First-principles data

1. Fm-3m ScS(100) on Fd-3m Ge(100): r2SCAN+rVV10 with HSE06 band edges (remark: this method failed a lab check: a barrier's change between two metals on one substrate) electron barrier 0.736 eV, hole barrier -0.0650 eV
2. Sc₃SbTe₂ in Immm: r2SCAN+rVV10 bulk modulus 69 GPa
3. SmMn2O5 in Pbam: HSE06 (remark: 4f moments left out) sizes of the largest moments within atomic spheres (Mn) 3.28 μB
4. Pu₂BiK₃S₆ in C2/m: r2SCAN+rVV10 electron density of states mass 11 m_e, effective density of conduction states at 300 K 8.8e+20 per cm³, distance to the next conduction band of its spin 0.00 eV, hole density of states mass 21 m_e, effective density of valence states at 300 K 2.4e+21 per cm³, distance to the next valence band of its spin 0.00 eV
5. MnNiNd₂O₆ double perovskite: r2SCAN+U field gradient Vzz (Ni) -0.39 ×10²¹ V/m², field gradient's asymmetry (Ni) 0.89, quadrupole coupling size (Ni) 1.53 MHz, highest NQR line (Ni) 0.858 MHz, field gradient Vzz (Mn) 0.43 ×10²¹ V/m², field gradient's asymmetry (Mn) 0.67
6. RhFeSb₆ in C2/m: r2SCAN sizes of spin moments (with spin-orbit coupling, Fe) 1.57 μB
7. GaAu₂Pd₄ in P1: r2SCAN formation energy -0.3 eV per atom
8. SnGe₅S₂Te₄ in Cm: rev-vdW-DF2 hole mass (harmonic mean over directions) 0.340 m_e
9. RhCuLi₂F₈ in Cmmm: r2SCAN magnetic moment 0.2 μB per atom
10. Zn₅Au₂Mn in I4/mmm: r2SCAN calculated band gap 0.0 eV
11. Cu2CdGeTeS3 in Cm: r2SCAN static dielectric constant 12
12. Au₂Pd₃V₂ in P-1: r2SCAN nearest neighbours (V–V) 2.64 Å, nearest neighbours (V–Pd) 2.69 Å, nearest neighbours (Pd–Pd) 2.71 Å, nearest neighbours (Pd–Au) 2.77 Å
13. In7NP3As3 in R3m: PET-OMat-S+D3(BJ) (machine-learned potential) elastic constant C44 24.28 GPa, Poisson's ratio (Hill average) 0.308, Vickers hardness (empirical estimate) 4.163 GPa, longitudinal speed of sound in a polycrystal 4.326 km/s, transverse speed of sound in a polycrystal 2.278 km/s, elastic Debye temperature 258.1 K
14. sulvanite-type Cu3TaS4 in P-43m, electrons: r2SCAN+SOC Seebeck coefficient at 300 K (doping 1e+18 per cm³) -641 μV/K, Seebeck coefficient at 300 K (doping 1e+19 per cm³) -443 μV/K, Seebeck coefficient at 300 K (doping 1e+20 per cm³) -248 μV/K, Seebeck coefficient at 300 K (doping 1e+21 per cm³) -86 μV/K
15. KNa₂P₃O₆N₃H₃·2H₂O in P-1: r2SCAN formation energy -1.5 eV per atom
16. Co₁₀Fe₄CrGe₅ in R-3m: r2SCAN calculated band gap 0.0 eV
17. CsSbSe₂ in P2₁/c, r2SCAN+rVV10 optimized structure: HLE17 calculated band gap 1.6 eV
18. CdAlAsSe in R3m, -1% biaxial strain in the (0001) plane: PBEsol on HSE06 bands+SOC electron mobility at 300 K (mean over directions) 1208 cm²/(V s), electron mobility at 300 K (in the strained plane, on average) 1128 cm²/(V s), electron mobility at 300 K (normal to the strained plane) 1368 cm²/(V s), hole mobility at 300 K (mean over directions) 156.0 cm²/(V s), hole mobility at 300 K (in the strained plane, on average) 200.3 cm²/(V s), hole mobility at 300 K (normal to the strained plane) 67.40 cm²/(V s)
19. CdSbP in P4₁22, temperature: 300: r2SCAN lattice thermal conductivity along c at 300 K by the Boltzmann equation in r2SCAN 3.30 W/(m K)
20. clinopyroxene CaZnGe2O6 in C2/c, Ca on Zn's site, in the growth that favours it most: r2SCAN with HSE06 band edges formation energy with Fermi level at valence band top (charge 0) 0.43 eV
21. K3LiIrO4 in C2/c, neutral K vacancy (4-fold site), 36-atom cell: PBEsol net spin moment of the cell 11 μB, largest spin moment on one atom 1.195 μB
22. BaCu₄S₃ (011)/gallium arsenide (110) stack: r2SCAN+rVV10 work of separation 0.866 J/m², shortest distance across 2.30 Å, interface dipole -0.216 eV
23. NbV4Ru5 in P4/mmm: r2SCAN+SOC magnetic anisotropy constant 0.074 MJ/m³, magnetic anisotropy energy 0.032 meV per magnetic atom
24. AlCr₂C MAX phase, dilute Zr dopant: r2SCAN (remark: it replaces Cr) heat of solution at saturation 1.96 eV, change of volume 10.2 Å³ per solute atom